DFT results

With DFT (r2SCAN), we obtain for Li₂MnSiO₄ in I4̄2m a formation energy of -2.54 eV/atom.

Calculations on NaMn₂AsTe in P3m1 with r2SCAN+rVV10 yield a formation energy of -0.63 eV/atom.